First-principles data

Q: What does r2SCAN give for Ho2SiO4Se (space group Pbcm)?
A: The bulk modulus K is 123 GPa.